Calculated properties

## NiGeSb (space group P21/c)
r2SCAN+rVV10 results
E_f: -0.2 eV per atom

## CuIrS2 (copper iridium sulfide), thin (11-20)-oriented layer, around 14 Å in thickness, indices relative to the ordered structure's axes
r2SCAN results
electron affinity: 4.9 eV

## Cs2AcPu2O7 (cesium actinium plutonium oxide) (space group P1)
r2SCAN results
E_above_hull: 23 meV/atom
cohesive energy: 5.57 eV per atom
theoretical density: 7.96 g/cm^3
heat of formation with spin-orbit effects included: -3.001 eV per atom

## V4W4Mo3 intermetallic (space group C2/m), (010) surface, V4W4Mo3 termination above V4W4Mo3
r2SCAN results
directionally averaged tensile surface stress: 3.9 N/m

## NaAcTe2 (space group P63/mmc)
PBEsol results
softest optical mode frequency at q = 0 (negative if unstable): 11.79 cm⁻¹
ε∞ (isotropic average): 6.815
long-wavelength refractive index n∞ averaged over polarisation directions: 2.611
birefringence Δn (ne − no): -0.143

## Na2Li2TiSe4 (space group I-42m)
r2SCAN+rVV10 results
average Bader volume per Na atom: 11.0 Å3
average Bader volume per Li atom: 3.9 Å3
average Bader volume per Ti atom: 10.9 Å3
average Bader volume per Se atom: 50.6 Å3

## Ti5C2N3 (space group Immm), +3% biaxial strain in the (001) plane, other dimensions held
r2SCAN results
⟨dNN⟩: 2.151 Å
shortest center-to-vertex distance in the Ti coordination polyhedron: 2.140 Å
largest Ti–ligand distance in the first coordination shell: 2.203 Å

## LiFeTi2O6 (lithium iron titanium oxide) (space group R3)
HSE06 results
remark: not the ground state
volume: 10 A^3/atom

## Sr3As2O (space group Pbam)
r2SCAN+rVV10 results
Vzz(O): -3.63 ×10²¹ V/m²
asymmetry parameter of the electric field gradient at O: 0.16
modulus of the oxygen nuclear quadrupole coupling e²Qq/h: 2.25 MHz
max. NQR freq. (O): 0.671 MHz

## I-Cu2MoS4 (space group I-42m)
r2SCAN+rVV10 results
elastic constant C11: 126 GPa
elastic constant C12: 14.8 GPa
elastic constant C13: 12.7 GPa
elastic constant C33: 28.8 GPa
elastic constant C44: 12.8 GPa
elastic constant C66: 24.3 GPa

## SrBiPtO6 (strontium bismuth platinum oxide) (space group P312)
r2SCAN results
Drude plasma frequency: 1.29 eV
vF,rms: 1.49 ×10⁵ m/s
electrical resistivity times electron MFP: 46.5 ×10⁻¹⁶ Ω m²
minimum plasma energy ħω_p: 0.88 eV
largest principal plasma frequency: 1.46 eV
ρλ product along the best axis: 38.1 ×10⁻¹⁶ Ω m²

## Pt13Ag3 intermetallic (space group P-6m2), neutral Ag vacancy defect (VAg) (site 1 of 2), Pt-rich case, periodic cell with 48 atoms
BLYP results
remark: doubtful: it includes the strain energy of another functional's geometry
ΔEf: -0.1 eV

## Hg2AsI2 (space group P-1), at 4 GPa
rVV10 results
calculated band gap: 0.8 eV

## Sc5Sn2Si2 (scandium tin silicide) (space group Cmce)
r2SCAN results
interband ε2 at 0.5 eV: 47
interband ε2 at 0.75 eV: 43
interband ε2 at 1 eV: 32
interband ε2 at 1.25 eV: 21
interband ε2 at 1.5 eV: 16
interband ε2 at 2 eV: 15

## Ba6NiIn2 intermetallic (space group P21/c)
r2SCAN results
number of electrons outside the atoms per formula unit: 0.23

## Cs2Li2PbBr6 (cesium lithium lead bromide) (space group C2/m)
r2SCAN shifted to the HSE06 gap + SOC results
RI at 589 nm (vibration direction 9° from a): 1.84
n (E ∥ b, λ = 589 nm): 1.85
refractive index at 589 nm approximately along c*: 1.90

## amorphous Zr33Ti30Hf23Al14 oxide
r2SCAN+rVV10 results
remark: a learned potential made the glass; this method failed its lab check; its conductivities tend to be low
Allen–Feldman thermal conductivity κAF at 300 K: 0.973 W/m-K
heat diffusivity at 300 K: 0.383 mm²/s

## SrRhPb intermetallic (space group Pnma), (201) surface
r2SCAN results
E_surf: 0.8 J m⁻²

## Tl2AgAuTe2 (thallium silver gold telluride) (space group P-6m2)
r2SCAN+rVV10 results
Au 5d-band center vs. EF (occupied states): -4.25 eV
tellurium 5s occupation number per atom: 1.8
Te 5s-band center vs. EF (occupied states): -11.61 eV
tellurium 5p occupation number per atom: 4.4
Te 5p-band center vs. EF (occupied states): -2.97 eV

## h-BN (space group P63/mmc), +1.5% shear strain between [0001] and [1-100]
rVV10 results
softest optical mode frequency at q = 0 (negative if unstable): 46.48 cm⁻¹

## GdGeSbO6 (space group P312)
r2SCAN results
E_above_hull: 0.0 meV/atom
cohesive energy: 5.39 eV per atom
theoretical density: 6.64 g/cm^3
heat of formation with spin-orbit effects included: -2.330 eV per atom

## C6H16Cl2N4O10 (space group P21/c)
r2SCAN+rVV10 shifted to the HSE06 gap results
photon energy at which the direct absorption coefficient reaches 1 μm⁻¹: 5.88 eV
calculated blueshift of the absorption onset from the bandgap: 0.54 eV
photon energy at which the direct absorption coefficient reaches 10 μm⁻¹: 6.13 eV
absorption coefficient at 589 nm from direct transitions: 0.00 per μm
maximum theoretical PV efficiency for a 0.5-micrometer-thick absorber (direct absorption only): 0.0 %

## melt-quenched amorphous Te-S-Ge-As (37 at.% S, 18 at.% Ge and 5 at.% As, balance Te)
r2SCAN+rVV10 results
remark: a learned potential made the glass; the alloy has partly unmixed; this method failed its lab check; its conductivities tend to be low
Allen–Feldman thermal conductivity κAF at 300 K: 0.133 W/m-K
heat diffusivity at 300 K: 0.109 mm²/s

## In2SeS (space group R3m)
r2SCAN + SOC results
remark: The undoped crystal's own electrons and holes change the coefficient by 10 μV/K or more up to 10¹⁸ per cm³ at 300 K, up to 10¹⁹ at 600 K and up to 10²⁰ at 900 K, and the second set's often at heavier doping and lower temperature too. Those values, of which some even have their sign reversed, hang on the gap, and on giving electrons and holes the same relaxation time. r2SCAN usually makes a gap too narrow. HSE06 gives these bands a gap of 0.49 eV
a-axis electrical conductivity per relaxation time σ/τ of the undoped material at 300 K: 0.013 ×10¹⁸ per Ω m s
a-axis electrical conductivity per relaxation time σ/τ of the undoped material at 600 K: 0.52 ×10¹⁸ per Ω m s
a-axis electrical conductivity per relaxation time σ/τ of the undoped material at 900 K: 2.4 ×10¹⁸ per Ω m s
ratio of c-axis electrical conductivity to relaxation time at 300 K without doping: 0.034 ×10¹⁸ per Ω m s
ratio of c-axis electrical conductivity to relaxation time at 600 K without doping: 1.2 ×10¹⁸ per Ω m s
ratio of c-axis electrical conductivity to relaxation time at 900 K without doping: 4.9 ×10¹⁸ per Ω m s